At the r2SCAN+D3(BJ) level, CdZnSSe [No. 156] shows a unit cell volume (12 atoms) of 284.0 Å³ and a volume per atom of 23.67 Å³.

At the PET-OMat-S (machine-learned potential) level, CaMgTa2N4 [I-4m2] shows a unit cell volume of 179.1 Å³, a number of atoms in the cell of 16 and a volume per atom of 11.20 Å³.

At the r2SCAN+U level, Mn2FeAsO6 [No. 146] shows a unit cell volume (hexagonal axes) of 318.3 Å³ and a number of formula units Z of 3.

At the PBEsol level, Ti5RuAl10 [No. 99] shows a unit cell volume of 244.8 Å³ and a number of atoms in the cell of 16.

According to PBEsol, wurtz-stannite Ag2CdGeS4 has a unit cell volume (Z = 2) of 356.4 Å³.

According to HSE06, Ra2LuTaO6 [No. 225] has a unit cell volume of 606.4 Å³ and a number of formula units Z of 4.

According to r2SCAN, Pr3Ni2Ga2 [No. 57] has a unit cell volume of 610.1 Å³ and a number of formula units Z of 4.

At the LDA level, Ba [Im-3m] shows a unit cell volume of 99.47 Å³, a number of atoms in the cell of 2 and a volume per atom of 49.74 Å³.

According to PBEsol, TaMo2 [No. 139] has a unit cell volume (Z = 2) of 95.77 Å³.

According to SevenNet-l3i5 (machine-learned potential), Cs2WBr4I2 [No. 139] has a unit cell volume (18 atoms) of 725.0 Å³.

According to r2SCAN, ordered PbSi1.5Ge2.5 [No. 44] has a unit cell volume of 496.4 Å³, a number of atoms in the cell of 20 and a volume per atom of 24.82 Å³.

At the r2SCAN level, Ga2HfO5 [No. 36] shows a unit cell volume (32 atoms) of 382.1 Å³ and a volume per atom of 11.94 Å³.

At the r2SCAN level, Gd2SnO2Br4 [No. 164] shows a unit cell volume of 235.3 Å³ and a number of atoms in the cell of 9.

According to r2SCAN, Ge2Sb2Se5 [No. 8] has a unit cell volume (18 atoms) of 480.5 Å³.

At the PBEsol level, ordered PtSe0.125S0.875 [No. 1] shows a unit cell volume of 274.0 Å³, a number of atoms in the cell of 16 and a volume per atom of 17.13 Å³.

According to r2SCAN+rVV10, CaBiS2Br [C2/m] has a unit cell volume of 538.3 Å³ and a number of formula units Z of 4.